Calculated properties

[DFT-HSE06] alpha-quartz SiO2, Cu-C pair (Cu_{i}–C_{O}) (remark: another spin is within 0.1 eV): μ_spin(q = +1) = 2 Bohr magnetons
[DFT-HSE06] zircon-type HfSiO4, vacancy-Ti pair (VO–TiHf) (remark: some electrons of Ti_Hf–v_O(-3) may be the host's own): μ_spin(q = -3) = 1 Bohr magnetons
[DFT-HSE06] diamond cubic Si, F-F pair (F_{i}–F_{i}): μ_spin(q = +2) = 0 Bohr magnetons, μ_spin(q = 0) = 0 Bohr magnetons
[DFT-HSE06] zinc blende Si0.5Ge0.5, H-P pair (H_{i}–P_{Si}), an ordered alloy: μ_spin(q = 0) = 0 Bohr magnetons